1. GaP(110) (F-43m)/SiC(110) (F-43m): r2SCAN+rVV10 with HSE06 band edges valence band step from SiC to GaP 0.78 eV, conduction band step from SiC to GaP 0.77 eV
2. Sr2Pd6Bi (C2/m): r²SCAN density of states at the Fermi level with spin-orbit coupling 0.46 per eV per atom
3. YAgZrS4 (Imma), (011) surface, ending in half a plane of Y over Ag: r²SCAN outward relaxation of surface Y atoms relative to the slab center -0.34 Å
4. Cs2SnTe2Se (C2/m): r2SCAN+rVV10 stiffness matrix element C44 3.0 GPa, stiffness matrix element C55 7.9 GPa, stiffness matrix element C66 1.8 GPa, stiffness matrix element C15 5.2 GPa, stiffness matrix element C25 -1.1 GPa, stiffness matrix element C35 -3.8 GPa
5. Sc3RuAu2 (P4/mmm): r²SCAN free-carrier plasma energy without interband screening 5.38 eV, minimum Drude plasma frequency over polarization directions 5.17 eV, position of the lowest plasmon resonance 12.03 eV, Q_LSP (−ε′/ε″) at 633 nm 0.11, solar absorptance αs (opaque) 43 %, VLT (10 nm film) 37 %
6. ordered AgAlTe1.5Se0.5 (C2), vacancy on the selenium sublattice (V_Se): r2SCAN+rVV10 with HSE06 band edges unpaired-spin count for q = +2 0.00, unpaired-spin count for q = 0 0.00, unpaired-spin count for q = -1 1, unpaired-spin count for q = -2 0.00
7. CaAu3Sb2 (Immm): r²SCAN interband contribution to ε2 at 3 eV 12, interband contribution to ε2 at 5 eV 6.0
8. LaSn2Se4 (Cmcm): r2SCAN+rVV10 density of states at the Fermi level with spin-orbit coupling 0.46 per eV per atom
9. ordered MgSe0.8S0.2 (Immm), vacancy on the sulfur sublattice (V_S): r2SCAN with HSE06 band edges (remark: further charges may be stable) zero-phonon line energy E_ZPL for capture of a hole by the defect with charge +1 1.98 eV, dFC (hole capture, initial charge state +1) 0.74 eV, ⟨ħω⟩ (h⁺ capture, initial q = +1) 29 meV, lower limit of the Huang-Rhys parameter for hole capture at q = +1 25.3, classical energy barrier for hole capture by multiphonon emission at charge +1 0.52 eV, peak emission energy Eem for hole capture at charge +1 (if radiative) 1.24 eV
10. C2/m As2Te3(001) on R-3m Bi2Se3(0001): r2SCAN+rVV10 work of separation 0.278 J m⁻², shortest distance across the interface 3.21 Å
11. Sb(SeO3)F3 (P-3): vdW-DF-cx interlayer sliding barrier 0.57 meV/Å², sliding barrier ΔE_slide (larger value if there are two inequivalent gaps) 3.65 meV/Å²
12. AlSiS (R-3m), temperature: 300: Boltzmann equation in the hybrid HSE06+D3 average κL at 300 K (HSE06, BTE) 28.70 W/mK, lattice thermal conductivity along the least conductive direction at 300 K (BTE, HSE06) 4.57 W/mK, κph anisotropy ratio (max/min, 300 K, HSE06-BTE) 8.92, mean frequency-normalised phonon linewidth at 300 K from HSE06 Boltzmann transport 0.52 %, fractional contribution of the wave-like channel to κph at T = 300 K (BTE, HSE06 force constants) 0.27 %
13. Au4Ag4Pb (I4/mmm): r2SCAN+SOC D(E) averaged from about 0.2 eV below to about 0.2 eV above EF 0.284 states/eV per atom
14. Ag2Ni2AsO6 (C2/m): r²SCAN volume 12.2 Å³ per atom
15. silver copper selenide (Cm): r2SCAN+rVV10 stiffness matrix element C46 -5.5 GPa
16. In2Ti2O7 (C2/m), Mg on In's site: r2SCAN with HSE06 band edges free-to-bound emission linewidth at 300 K (electron capture in charge state 0) 0.73 eV